Formula  Space group  Theory  Result
PdRh₂Zr  P4/mmm  r2SCAN meta-GGA  principal EFG component Vzz at the Pd site -4.70 ×10²¹ V/m²; quadrupole asymmetry parameter for palladium 0.00; Pd quadrupolar coupling constant CQ (absolute value) 75.1 MHz; highest pure quadrupole resonance frequency of palladium 22.5 MHz
BrCl₂La  R3̄m  PET-MAD-S 1.6+D3(BJ) (machine-learned potential)  average volume per atom 27.2 Å3/atom
MnO₄Sc₂  Fd3̄m  r2SCAN meta-GGA  formation enthalpy -3.29 eV atom⁻¹
Bi₂Ga₃  R3̄c  r2SCAN+rVV10  bandwidth of hyperbolic dispersion 0.00 eV; ⟨ε2^inter⟩ (800–2500 nm) 54